Computed values

LAK run on CuYS2 (space group P-4m2) finished: onset of the high-absorption region (α ≥ 10/μm) = 2.612 eV, power reflection coefficient at 589 nm = 24.46 %, index of refraction at 589 nm = 2.956, extinction coefficient k at 589 nm = 0.042, index of refraction at 193 nm = 2.195, extinction coefficient k at 193 nm = 1.413
r²SCAN run on Zr4Cu3As8 (space group P-4m2, No. 115) finished: calculated band gap = 0.0 eV
r2SCAN with HSE06 band edges run on Cu2HgSnSeS3 (space group Cm, No. 8), Sn-site Al, in the growth that favours it most finished: E_f(q = 0, EF = E_VBM) = 0.91 eV, E_f(q = -1, EF = E_VBM) = 0.96 eV
r²SCAN run on Sr5Ga6O14 (space group P21/c, No. 14) finished: phonon mean-free-path at a normalised accumulated thermal conductivity of 0.5 at 300 K (Peierls–Boltzmann equation, r²SCAN) = 10.2 nm, τ_4ph⁻¹/τ_tot⁻¹ for heat-carrying modes (r2SCAN-BTE, T = 300 K) = 12.1 %, κL along the highest-κ direction at 300 K (r2SCAN, BTE) = 1.68 W/(m·K)
r2SCAN+rVV10 run on Cs6Te2Se (space group Immm, No. 71) finished: hole effective mass along the b axis = 2.5 m_0, effective hole mass parallel to a = 3.5 m_0, c-axis hole effective mass = 3.9 m_0
HSE06 run on CsRb5H6 (space group C2/m, No. 12) finished: calculated band gap = 3.7 eV
r2SCAN+rVV10 run on NaAg4Br6 (space group Amm2) finished: plasma energy ħω_p = 1.97 eV, RMS Fermi velocity = 3.00 ×10⁵ m/s, product of resistivity and mean free path = 40.7 ×10⁻¹⁶ Ω m², lowest free-carrier plasma energy = 0.69 eV, highest plasma frequency ωp in any direction = 3.13 eV, electrical resistivity times electron mean free path (ρ·λ) for transport along the best axis = 16.4 ×10⁻¹⁶ Ω m²
r²SCAN run on Ce2MnSe4 (space group P21, No. 4) finished: calculated density = 5.73 g/cm³, ΔE vs. competing phases = 54 meV per atom, E_coh per atom = 4.84 eV/atom
r²SCAN run on Zr2MnGe2 (space group P4/mbm), (301) surface finished: surface energy per unit area = 1.6 J/m²
HSE06 + spin-orbit coupling run on LiHSO4 (space group P21/c, No. 14), conduction electrons finished: maximum PF/τ at 300 K = 3.2 ×10¹⁰ W/(m K² s), maximum PF/τ at 600 K = 8.9 ×10¹⁰ W/(m K² s), maximum PF/τ at 900 K = 16 ×10¹⁰ W/(m K² s)
r²SCAN run on Zr6P2O (space group C2/m, No. 12) (remark: metallic, and in good metals electrons carry most of the heat) finished: K/μ = 1.99, longitudinal speed of sound = 6.15 km s⁻¹, S-wave velocity VS = 3.37 km s⁻¹, average sound velocity = 3.76 km s⁻¹, Debye temperature (ΘD) = 429 K, minimal lattice thermal conductivity (k_min) = 1.1 W/(m·K)
r2SCAN+U shifted to the HSE06 gap run on NiMn3Sn2(PO4)6 (space group P1, No. 1) finished: real part of the refractive index at 589 nm with the electric field 54° off the b axis = 0.75, refractive index at 589 nm for light polarized at 13° to a = 1.00, real part of the refractive index at 589 nm with the electric field 42° off the b axis = 1.78
r²SCAN run on YRuGe2 (space group Immm) finished: principal EFG component Vzz at the Ru site = -8.33 ×10²¹ V/m², EFG asymmetry parameter η at the Ru site = 0.10, unsigned quadrupole coupling constant (QCC) of Ru = 92.7 MHz, highest ν_NQR(Ru) = 27.7 MHz
r2SCAN+rVV10 run on (NH4)2TiF6 (space group P-3m1, No. 164) finished: electron density-of-states effective mass = 31 m_0, Nc at 300 K = 4.3e+21 per cm³, E_CB2 − E_CB1 = 0.00 eV, effective mass of a hole (m*h) = 18 m_0, hole density-of-states effective mass = 34 m_0, effective DOS Nv (T = 300 K) = 4.9e+21 per cm³
r2SCAN+rVV10 run on Ba4ZnGaN4 (space group Cmmm), (100) surface finished: work function Φ = 1.9 eV
r²SCAN run on Th2TlH4 (space group I4/mcm) finished: real permittivity ε′ at 633 nm = -0.85, ε2 at 633 nm = 22
r²SCAN run on Ag6SnF12 (space group R-3, No. 148) finished: Ag local moment = 0.22 μB
r2SCAN+rVV10 run on SrY2Te4 (space group Pnma, No. 62) finished: electron band mass = 0.48 m_0
HSE06 run on Al2Zr2O7 (space group Fd-3m, No. 227) finished: average volume per atom = 11 Å^3/atom
HSE06 run on diamond cubic Si (space group Fd-3m, No. 227), complex formed by Au on a lattice site and Sn on a lattice site (remark: shallow levels aren't counted) finished: highest stable charge state = 1 e, most negative stable charge state = -1 e
HSE06 + spin-orbit coupling run on Cu3Au-type Pt3Pb finished: intrinsic Seebeck coefficient at 300 K with DOS scattering = -68 uV/K, intrinsic Seebeck coefficient at 600 K with DOS scattering = -85 uV/K, intrinsic Seebeck coefficient at 900 K with DOS scattering = -83 uV/K
LDA (VWN) run on FePt2Zn (space group P4/mmm, No. 123) finished: net magnetic moment μ = 0.9 Bohr magnetons per atom
HSE06 + spin-orbit coupling run on BaLa2In2S7 (space group Pbam, No. 55), conduction electrons finished: Seebeck coefficient at 300 K and a carrier concentration of 1e+18 cm⁻³ = -330 uV/K, Seebeck coefficient at 300 K and a carrier concentration of 1e+19 cm⁻³ = -148 uV/K, Seebeck coefficient at 300 K and a carrier concentration of 1e+20 cm⁻³ = -53 uV/K
r²SCAN run on SrLa4N5 (space group Immm, No. 71) finished: net magnetic moment μ = 0.1 Bohr magnetons per atom